Calculated properties

Compound, Symmetry, System, Theory, Remark, ΔH_f (E_F = E_VBM + E_g/2) [eV]
SrCu₂O₄, No. 88, "Sr-site vacancy, reservoirs: phases into which the host would decompose", r2SCAN with HSE06 band edges, further charges may be stable, 5.36